Calculated properties

Task: estimate the rev-vdW-DF2 result for K2HfI6 (P-3).
Answer: net magnetic moment 0.00 μB per atom

Q: What does HSE06 give for La2YO4F (#166)?
A: The net magnetic moment is 0.00 μB per atom.

Task: estimate the r2SCAN result for Mg16TiAl12 (#217) (remark: the magnetic order is undecided).
Answer: net magnetic moment 0.03 μB per atom

Task: estimate the r2SCAN+rVV10 result for Cs2KYCl6 (#225).
Answer: net magnetic moment 0.00 μB per atom

Q: What does HSE06 give for Ba2B3S6Br (#2)?
A: The net magnetic moment is 0.00 μB per atom.

Q: What does r2SCAN give for BaOI (R-3m)?
A: The net magnetic moment is 0.00 μB per atom.

Task: estimate the r2SCAN result for K2NbO3(OH) (#4).
Answer: net magnetic moment 0.00 μB per atom

Task: estimate the r2SCAN result for MoTeO6 (#7).
Answer: net magnetic moment 0.00 μB per atom

Task: estimate the r2SCAN result for Lu2ZrF10 (C2/m).
Answer: net magnetic moment 0.00 μB per atom

Task: estimate the r2SCAN result for NaBiGa2O6 (R3).
Answer: net magnetic moment 0.00 μB per atom

Q: What does r2SCAN give for PbBr2 (#150)?
A: The net magnetic moment is 0.00 μB per atom.

Q: What does r2SCAN give for Ti2Fe3Sb2 (R3m)?
A: The net magnetic moment is 0.00 μB per atom.

Task: estimate the r2SCAN result for β-SnSe (Cmcm).
Answer: net magnetic moment 0.00 μB per atom

Q: What does r2SCAN give for LaNi2Be3 (#191)?
A: The net magnetic moment is 0.03 μB per atom.

Task: estimate the r2SCAN+rVV10 result for KC2 (P63/mmc).
Answer: net magnetic moment 0.00 μB per atom

Task: estimate the PBE result for Cs3BO3 (P63/mmc).
Answer: net magnetic moment 0.00 μB per atom

Task: estimate the r2SCAN result for CsCl-type NdHg (remark: 4f moments left out).
Answer: net magnetic moment 0.23 μB per atom

Q: What does r2SCAN give for Hf5NiOs4 (#63)?
A: The net magnetic moment is 0.00 μB per atom.

Q: What does r2SCAN+rVV10 give for orthorhombic PdSe2 (#61)?
A: The net magnetic moment is 0.00 μB per atom.

Q: What does r2SCAN give for AuRuF6 (P-1)?
A: The net magnetic moment is 0.00 μB per atom.

Task: estimate the r2SCAN result for Na3Th(PO4)(P2O7) (#2).
Answer: net magnetic moment 0.00 μB per atom

Task: estimate the r2SCAN result for ordered Na0.5Li0.5BF4 (#51).
Answer: net magnetic moment 0.00 μB per atom

Q: What does r2SCAN give for InVO4 (#88)?
A: The net magnetic moment is 0.00 μB per atom.

Q: What does r2SCAN give for NaTa3O6 (#71)?
A: The net magnetic moment is 0.00 μB per atom.

Q: What does HSE06 give for LiDyO2 (#14) (remark: 4f moments left out)?
A: The net magnetic moment is 0.00 μB per atom.

Task: estimate the r2SCAN result for ScUHf2N4 (R3m) (remark: the magnetic order is undecided).
Answer: net magnetic moment 0.27 μB per atom

Q: What does r2SCAN give for Ca2RuO4 (P21/c) (remark: the magnetic order is undecided)?
A: The net magnetic moment is 0.29 μB per atom.

Q: What does r2SCAN+rVV10 give for PbGeS3 (#9)?
A: The net magnetic moment is 0.00 μB per atom.

Q: What does r2SCAN give for Y3Zn11 (#71)?
A: The net magnetic moment is 0.00 μB per atom.

Task: estimate the r2SCAN result for ordered Cs0.5Rb0.5F (#166).
Answer: net magnetic moment 0.00 μB per atom

Task: estimate the r2SCAN+rVV10 result for K3FeO4 (#121).
Answer: net magnetic moment 0.00 μB per atom

Q: What does rev-vdW-DF2 give for Li12Cu5Cl9 (#38)?
A: The net magnetic moment is 0.00 μB per atom.